{"compound": "kesterite-type Cu2ZnSnS4", "method": "MS1", "unit cell volume [Å³]": 320.9, "number of atoms in the cell": 16, "volume per atom [Å³]": 20.06}
{"compound": "HfFeIn", "space_group": "No. 11", "method": "PBE", "unit cell volume (12 atoms) [Å³]": 216.7}
{"compound": "Cu2GaBS4", "space_group": "I-4", "method": "HSE06", "unit cell volume (16 atoms) [Å³]": 263.1}
{"compound": "Sr2MgZnSi2", "space_group": "No. 26", "method": "r2SCAN", "unit cell volume (12 atoms) [Å³]": 299.4}